{"formula": "PbV(PO4)2", "sg": "C2/m", "xc": "r2SCAN+U", "cell volume V [Å³]": 309.1, "number of atoms in the cell": 24}